{"formula": "chromium tetraphosphide (CrP4)", "sg": "C2/c, #15", "xc": "DFT-PBEsol", "E_f [eV/atom]": -0.4}